Computed values

compound, space group, case, method, result
ordered Ga0.25Al0.75N, Pm, hydrogen interstitial, HSE06 hybrid DFT, transition level above valence band (+1/-1) 3.04 eV; transition level below conduction band (+1/-1) 1.89 eV
Mg4Pt4Zn3In, P-43m, -, SevenNet-l3i5 (machine-learned potential), formation energy -0.54 eV/atom
MnSn2SbTe5, Cmc21, -, r2SCAN+rVV10, field gradient Vzz (Mn) -2.03 ×10²¹ V/m²; field gradient's asymmetry (Mn) 0.43; quadrupole coupling size (Mn) 16.2 MHz; highest NQR line (Mn) 4.69 MHz; field gradient Vzz (Sb) -13.9 ×10²¹ V/m²; field gradient's asymmetry (Sb) 0.05
Hf2IrPtCu2Al2, P-4m2, -, r2SCAN meta-GGA, density of states within about 0.4 eV of the Fermi level 0.421 states/eV per atom